Calculated properties

Task: estimate the GGA-PBEsol result for ScSb (P213).
Answer: conventional cell volume (8 atoms) 182.1 Å³

Q: What does HSE give for MgYScAu2 (I-4m2)?
A: The cell volume (Z = 2) is 223.8 Å³.